Calculated properties

DFT-HSE06 run on NaFe2BiO6 (space group R3, no. 146) (remark: another spin order may be lower) finished: magnetic moment = 8.0 μB per formula unit
DFT-PBE run on BaHoFe2O5 (space group P4/mmm, no. 123) (remark: 4f moments left out) finished: net magnetic moment = 0.00 μB per formula unit
WC run on Sr2MgReO6 (space group Fm-3m, no. 225) (remark: another spin order may be lower) finished: net magnetic moment = 0.90 μB per formula unit
DFT-HSE06 run on NiC4N2H8O4 (space group C2/m, no. 12) (remark: other calculations of this phase find no net moment) finished: total spin moment = 2.00 μB/formula unit
HISS run on NiC2N2SeS (space group Cm, no. 8) (remark: another spin order may be lower) finished: total magnetic moment per formula unit = 2.00 μB
DFT-r2SCAN run on Ca2MnTiN4 (space group R-3m, no. 166) (remark: the magnetic order is undecided) finished: total spin moment = 3.00 μB per formula unit
DFT-r2SCAN run on CrMnNiGa (space group F-43m, no. 216) finished: magnetic moment = 1.54 μB per formula unit
r2SCAN+rVV10 run on PF3 (space group Pna21) finished: magnetic moment = 0.00 μB/formula unit
DFT-r2SCAN run on Er3ReSi2 (space group P6_3/mcm, no. 193) (remark: 4f moments left out) finished: magnetic moment = 0.00 μB per formula unit
MS2 run on Hf3V (space group Fm-3m, no. 225) (remark: another spin order may be lower) finished: total spin moment per formula unit = 1.50 μB
DFT-r2SCAN run on Re3Fe3Pt2 (space group Amm2) (remark: another spin order may be lower) finished: magnetic moment = 6.78 μB per formula unit
r2SCAN+rVV10 run on WCo8 (space group I4/mmm, no. 139) finished: net moment per formula unit = 12.54 μB
DFT-r2SCAN run on LaY2Ni2 (space group Cmmm, no. 65) finished: total magnetic moment per formula unit = 0.00 μB
r2SCAN+U run on FeZrF6 (space group Immm, no. 71) finished: net magnetic moment = 0.00 μB per formula unit
DFT-r2SCAN run on La2Ru3Mn (space group R-3m, no. 166) (remark: another spin order may be lower) finished: magnetic moment = 2.81 μB per formula unit
r2SCAN+rVV10 run on RbScF4 (space group P2_1/m, no. 11) finished: total spin moment = 0.00 μB/formula unit